DFT results

Q: What does rVV10 give for ReSnS2Se2 (P-3m1)?
A: The heat of formation is -0.2 eV per atom.

Task: estimate the DFT-LDA result for Sc2TiSbO6 (R3) (remark: doubtful: it includes the strain energy of another functional's geometry).
Answer: heat of formation -3.0 eV per atom

Q: What does r²SCAN give for intermetallic FeCo3Al2 (P4/mmm)?
A: The magnetization is 0.89 T and the Fermi-level spin polarization is 40 %.

Task: estimate the r²SCAN with HSE06 band edges result for Ti incorporated on the Ta sublattice in hexagonal perovskite Ba5Ta4O15 (Wyckoff position 2d (1/3, 2/3, 0.9)).
Answer: (-/2-) charge transition level above the VBM 4.04 eV and (-/2-) charge transition level below the CBM 0.49 eV

Q: What does rev-vdW-DF2 give for Y2TeSe2 (Immm)?
A: The heat of formation is -1.8 eV per atom.

Q: What does r²SCAN+rVV10 give for I4/mmm In(001) on P63/mmc Ti(10-10), fit 4?
A: The work of separation is 2.80 J/m^2, the smallest cross-interface atomic separation is 2.73 Å and the Φ(In) − Φ(Ti) is 0.195 eV.

Q: What does r²SCAN+rVV10 give for C8H6N2S6 (P21/c)?
A: The electron effective mass along a direction 2° from [001] is 0.45 m0, the electron effective mass me* along the b direction is 1.0 m0 and the effective mass of electrons at an angle of 2° to the normal of the (100) plane is 4.2 m0.

Task: estimate the GGA-PBEsol result for calcium gold fluoride (CaAuF5) (P-1) (remark: without LO-TO splitting).
Answer: highest phonon wavenumber at q = 0 (without LO–TO splitting) 598 1/cm

Task: estimate the r²SCAN result for Cs2NpO2F4 (C2/m).
Answer: average electron effective mass 46.00 m0

Task: estimate the r²SCAN result for intermetallic Y4Ir4Ga (C2/m).
Answer: imaginary part of the interband dielectric function at 3 eV 14 and imaginary part of the interband dielectric function at 5 eV 7.9

Q: What does r²SCAN give for Cu2CdGeSeTe3 (Cm) (+0.75% biaxial strain in the (001) plane)?
A: The E(ε) − E(0) is 0.597 meV atom⁻¹ and the average in-plane stress (tensile positive) is 0.463 GPa.

Task: estimate the r²SCAN+rVV10 result for TaSe3 (Pmmn).
Answer: calculated band gap in the presence of spin-orbit coupling 0.00 eV
When TaSe3 (P21/m) is measured, the band gap is 0 eV (a metal, no gap).

Q: What does r²SCAN give for Sc3MnAl3Ge2 (P-62m)?
A: The ρ × λ (worst axis) is 37.3 ×10⁻¹⁶ Ω m².

Q: What does r²SCAN+U give for Li6FeBr6Cl2 (I4/mmm)?
A: The net magnetic moment μ is 0.0 Bohr magnetons per atom.

Task: estimate the r²SCAN+rVV10 shifted to the HSE06 gap result for francium strontium bismuth antimonide (Fr2Sr2BiSb) (P4mm).
Answer: n⊥c (λ = 589 nm) 3.27 and n (E ∥ c, λ = 589 nm) 3.66

Q: What does PET-MAD-S 1.6 (machine-learned potential) give for rubidium cesium arsenide (RbCs2As) (Fm-3m)?
A: The frequency of the lowest Γ-point optical mode (negative values denote imaginary frequencies) is 43.55 1/cm.

Task: estimate the r²SCAN result for intermetallic Hf3IrZn2 (P-3m1).
Answer: bare intraband plasma frequency ħω_p 3.23 eV, lowest principal unscreened plasma frequency 2.91 eV, lowest bulk plasmon energy 17.50 eV, Q_LSP (−ε′/ε″) at 633 nm 0.03, percentage of solar radiation absorbed by an opaque slab 43 % and daylight transmission at 10 nm thickness 24 %

Q: What does r²SCAN+U+rVV10 give for rubidium thallium cobalt iodide (RbTlCoI4) (P21/m)?
A: The volume is 40 Å3/atom.

Task: estimate the r²SCAN+U+rVV10 result for thallium manganese indium chloride (Tl3MnIn3Cl8) (R-3m).
Answer: average electron effective mass 0.32 m0

Task: estimate the r²SCAN result for intermetallic Pd2AgZn9 (P4/mmm).
Answer: imaginary part of the interband dielectric function at 0.5 eV 56, imaginary part of the interband dielectric function at 0.75 eV 23, imaginary part of the interband dielectric function at 1 eV 9.8, imaginary part of the interband dielectric function at 1.25 eV 6.4, imaginary part of the interband dielectric function at 1.5 eV 10 and imaginary part of the interband dielectric function at 2 eV 14

Task: estimate the r²SCAN + SOC result for Ag2HgSiTe2Se2 (C2) (remark: The undoped crystal's own electrons and holes change the coefficient by 10 μV/K or more up to 10¹⁸ per cm³ at 600 K and up to 10¹⁹ at 900 K, and the second set's often at heavier doping and lower temperature too. Those values, of which some even have their sign reversed, hang on the gap, and on giving electrons and holes the same relaxation time. r2SCAN usually makes a gap too narrow. HSE06 gives these bands a gap of 0.88 eV).
Answer: Seebeck coefficient α at 300 K without doping -465 uV/K, Seebeck coefficient α at 600 K without doping -281 uV/K and Seebeck coefficient α at 900 K without doping -218 uV/K

Task: estimate the r²SCAN result for Co3Pt (Pmmn).
Answer: maximum magnetic moment on an individual atom 2.06 μ_B, magnetization 1.47 T, abs((N_↑ − N_↓)/(N_↑ + N_↓)) at EF 51 % and energetic preference for ferromagnetism over the lowest-lying alternative ordering 111 meV per magnetic atom
In the lab, Co3Pt (phase not stated) shows a saturation magnetisation of 1.382 T.

Task: estimate the r²SCAN with HSE06 band edges result for LaZnPO (P4/nmm).
Answer: p-type doping limit above the VBM 0.01 eV and n-type doping limit (E_CBM − EF) 0.03 eV

Q: What does MACE-MPA-0 (machine-learned potential) give for Na2InSbI5Br (P1)?
A: The K0 is 12 GPa.